{"formula": "Zn2Si2As3P", "sg": "C2", "xc": "HSE06 + SOC", "undoped Seebeck coefficient (best conducting, 900 K) [μV/K]": -14, "undoped Seebeck coefficient (second, 900 K) [μV/K]": -156, "undoped Seebeck coefficient (third, 900 K) [μV/K]": -134}
{"formula": "Ni2Ga intermetallic", "sg": "C2/m", "xc": "DFT-r2SCAN", "mean Bader charge (Ni) [e]": -0.19, "mean Bader charge (Ga) [e]": 0.39}
{"formula": "SrAuAs", "sg": "P63/mmc", "xc": "DFT-r2SCAN", "calculated band gap with spin-orbit coupling [eV]": 0.00}
{"formula": "AgAu4Bi", "sg": "P6/mmm", "xc": "DFT-r2SCAN", "reflectance (450 nm) [%]": 53, "reflectance (550 nm) [%]": 53, "reflectance (633 nm) [%]": 63, "reflectance (650 nm) [%]": 66}
{"formula": "vanadium tin antimonide (V5Sn2Sb)", "sg": "I4/mcm", "xc": "DFT-r2SCAN", "calculated band gap [eV]": 0.00}
{"formula": "Ca5Si2As6", "sg": "Pbam", "xc": "r2SCAN shifted to the HSE06 gap", "refractive index at long wavelengths": 3.25, "electronic permittivity": 10.5, "refractive index at 589 nm": 3.69, "birefringence at long wavelengths": 0.270, "birefringence at 589 nm": 0.122, "onset of direct absorption at 1 per μm [eV]": 0.79}
{"formula": "Be3P4SeSn2", "sg": "Cmc2_1", "xc": "DFT-r2SCAN", "density [g/cm³]": 3.99, "cohesive energy [eV/atom]": 3.80}
{"formula": "ScZrRhCu", "sg": "F-43m", "case": "at 6 GPa", "xc": "TM", "volume [Å³ per atom]": 16.4}
{"formula": "GaN3OSr4", "sg": "Pbca", "xc": "DFT-r2SCAN", "bulk over shear modulus": 1.75, "longitudinal sound speed [km/s]": 4.98, "transverse sound speed [km/s]": 2.83, "mean sound speed [km/s]": 3.15, "Debye temperature [K]": 360, "minimum lattice thermal conductivity [W/(m K)]": 0.87}
{"formula": "Ir2AuSn4 intermetallic", "sg": "R-3m", "xc": "DFT-r2SCAN", "mean Bader basin volume (Ir) [Å³]": 23.1, "mean Bader basin volume (Au) [Å³]": 23.9, "mean Bader basin volume (Sn) [Å³]": 19.6}
{"formula": "Cs2RbOF", "sg": "Cmcm", "xc": "r2SCAN + SOC", "valence spin splitting [meV]": 0.00, "valence spin splitting coefficient α [eV Å]": 0.00, "conduction spin splitting [meV]": 0.00, "conduction spin splitting coefficient α [eV Å]": 0.00}
{"formula": "Ba8Ag2Al intermetallic", "sg": "Cm", "xc": "DFT-r2SCAN", "field gradient Vzz (Ag) [×10²¹ V/m²]": -6.52, "field gradient's asymmetry (Ag)": 0.59, "field gradient Vzz (Al) [×10²¹ V/m²]": 1.82, "field gradient's asymmetry (Al)": 0.02, "quadrupole coupling size (Al) [MHz]": 6.44, "highest NQR line (Al) [MHz]": 1.93}